DFT results

formula  symmetry  method  result
MgGa2  P6/mmm  DFT-PBEsol  unit cell volume (3 atoms) 54.03 Å³
In6WO12  R-3  DFT-PBEsol  unit-cell volume (hexagonal axes, 57 atoms) 698.6 Å³
KDP-type monoammonium arsenate  -  rVV10  conventional cell volume 452.2 Å³; number of formula units Z 4
La-Cu-Al compound La5Cu4Al  P4/mmm  DFT-r2SCAN  volume of the conventional unit cell 249.2 Å³; number of atoms in the cell 10
Au2NiAg  F-43m  EAM (force field)  unit cell volume 251.1 Å³; number of formula units Z 4
lutetium platinum phosphide LuPtP  Amm2  DFT-PBEsol  conventional cell volume 106.5 Å³; number of formula units Z 2
Li4SrLa15Co4O32  C2  r2SCAN+U  unit cell volume 1458 Å³; number of atoms in the cell 112
Ba2NbO(PO4)2F  P21  DFT-r2SCAN  unit cell volume (Z = 2) 461.4 Å³; volume per atom 15.38 Å³
Mg-Rh-Cu compound Mg3Rh2Cu  P4/mmm  vdW-DF2  unit cell volume 96.80 Å³; number of formula units Z 1; volume per atom 16.13 Å³
Eu2O2(SO4) (europium oxysulfate)  C2/c  r2SCAN+D4  unit cell volume 443.9 Å³; number of atoms in the cell 36
EuRu2P2  I4/mmm  r2SCAN+rVV10  unit cell volume (10 atoms) 169.0 Å³
In6Ga2BAl3Sb12  P1  MACE-MPA-0 (machine-learned potential)  cell volume 764.7 Å³; number of atoms in the cell 24
SnPtS2Se2  P2/m  rev-vdW-DF2  unit cell volume (Z = 1) 135.9 Å³
nickel selenide NiSe4  P2_1  r2SCAN+rVV10  conventional cell volume (Z = 14) 1606 Å³
Ta2NiAl3  P63/mmc  SevenNet-l3i5 (machine-learned potential)  cell volume 177.3 Å³; number of formula units Z 2
CGe11Si2  R3m  DFT-PBEsol  unit cell volume (hexagonal axes) 874.4 Å³; number of atoms in the cell 42; volume per atom 20.82 Å³